When B20 CoSi in P213 is calculated with r2SCAN meta-GGA, the mean linear expansion coefficient α at 100 K is 3.4 ppm/K, the mean linear expansion coefficient α at 200 K is 7.2 ppm/K, the mean linear expansion coefficient α at 300 K is 8.7 ppm/K, the mean linear expansion coefficient α at 400 K is 9.3 ppm/K, the mean linear expansion coefficient α at 500 K is 9.7 ppm/K and the mean linear expansion coefficient α at 700 K is 10.0 ppm/K. Experimentally, CoSi (P213) has a linear thermal expansion coefficient of 10.6 10⁻⁶/K (300 to 1073 K).
When LuVO3 perovskite is calculated with r²SCAN+U, the mean linear expansion coefficient α at 1000 K is 9.2 ppm/K and the mean linear expansion coefficient α at 1300 K is 9.3 ppm/K.
When tetragonal Y2Mo2O7 in I41/a is calculated with r²SCAN+U, the mean linear expansion coefficient α at 100 K is 5.5 ppm/K, the mean linear expansion coefficient α at 200 K is 8.3 ppm/K, the mean linear expansion coefficient α at 300 K is 9.6 ppm/K, the mean linear expansion coefficient α at 400 K is 10.3 ppm/K, the mean linear expansion coefficient α at 500 K is 10.6 ppm/K and the mean linear expansion coefficient α at 700 K is 11.0 ppm/K.
When beta-molybdenum disilicide in P6222 is calculated with r2SCAN meta-GGA, the mean linear expansion coefficient α at 1000 K is 8.4 ppm/K and the mean linear expansion coefficient α at 1300 K is 8.4 ppm/K.
When RhSi in Pnma is calculated with r2SCAN meta-GGA, the mean linear expansion coefficient α at 100 K is 4.5 ppm/K, the mean linear expansion coefficient α at 200 K is 7.6 ppm/K, the mean linear expansion coefficient α at 300 K is 8.8 ppm/K, the mean linear expansion coefficient α at 400 K is 9.3 ppm/K, the mean linear expansion coefficient α at 500 K is 9.6 ppm/K and the mean linear expansion coefficient α at 700 K is 9.9 ppm/K.
We ran r2SCAN meta-GGA on rhombohedral chromium aluminum carbide (Cr2AlC) in R3m and found that its mean linear expansion coefficient α at 100 K is 3.4 ppm/K, its mean linear expansion coefficient α at 200 K is 7.5 ppm/K, its mean linear expansion coefficient α at 300 K is 9.5 ppm/K, its mean linear expansion coefficient α at 400 K is 10.4 ppm/K, its mean linear expansion coefficient α at 500 K is 11.0 ppm/K and its mean linear expansion coefficient α at 700 K is 11.5 ppm/K. As measured, Cr2AlC (211 MAX phase, P63/mmc) has a linear thermal expansion coefficient of 12.8 10⁻⁶/K (polycrystal, dilatometry).
We ran r2SCAN meta-GGA on filled skutterudite SrFe4Sb12 and found that its mean linear expansion coefficient α at 100 K is 9.6 ppm/K, its mean linear expansion coefficient α at 200 K is 12.7 ppm/K, its mean linear expansion coefficient α at 300 K is 13.5 ppm/K, its mean linear expansion coefficient α at 400 K is 13.8 ppm/K, its mean linear expansion coefficient α at 500 K is 13.9 ppm/K and its mean linear expansion coefficient α at 700 K is 14.1 ppm/K.
We ran r2SCAN meta-GGA on hexagonal WRu7 in P-6m2 and found that its mean linear expansion coefficient α at 1000 K is 6.7 ppm/K and its mean linear expansion coefficient α at 1300 K is 6.8 ppm/K.
We ran r2SCAN meta-GGA on full-Heusler Ni2HfSn and found that its mean linear expansion coefficient α at 100 K is 10.5 ppm/K, its mean linear expansion coefficient α at 200 K is 12.9 ppm/K, its mean linear expansion coefficient α at 300 K is 13.4 ppm/K, its mean linear expansion coefficient α at 400 K is 13.6 ppm/K, its mean linear expansion coefficient α at 500 K is 13.8 ppm/K and its mean linear expansion coefficient α at 700 K is 13.9 ppm/K.
When orthorhombic manganese orthoborate (Mn3(BO3)2) in Pnnm is calculated with r²SCAN+U, the mean linear expansion coefficient α at 1000 K is 10.7 ppm/K and the mean linear expansion coefficient α at 1300 K is 10.9 ppm/K.
We ran r²SCAN+rVV10 on In2SbAs in P-4m2 and found that its mean linear expansion coefficient α at 1000 K is 5.6 ppm/K and its mean linear expansion coefficient α at 1300 K is 5.6 ppm/K.
We ran r2SCAN meta-GGA on cubic Y3ScO6 in Ia-3 and found that its mean linear expansion coefficient α at 1000 K is 9.0 ppm/K and its mean linear expansion coefficient α at 1300 K is 9.0 ppm/K.
When tetragonal Ni3Pt in I4/mmm is calculated with r2SCAN meta-GGA, the mean linear expansion coefficient α at 100 K is 6.9 ppm/K, the mean linear expansion coefficient α at 200 K is 10.2 ppm/K, the mean linear expansion coefficient α at 300 K is 11.2 ppm/K, the mean linear expansion coefficient α at 400 K is 11.5 ppm/K, the mean linear expansion coefficient α at 500 K is 11.7 ppm/K and the mean linear expansion coefficient α at 700 K is 12.0 ppm/K.
We ran r2SCAN meta-GGA on monoclinic indium tantalate and found that its mean linear expansion coefficient α at 100 K is 1.2 ppm/K, its mean linear expansion coefficient α at 200 K is 2.9 ppm/K, its mean linear expansion coefficient α at 300 K is 4.1 ppm/K, its mean linear expansion coefficient α at 400 K is 4.7 ppm/K, its mean linear expansion coefficient α at 500 K is 5.1 ppm/K and its mean linear expansion coefficient α at 700 K is 5.5 ppm/K.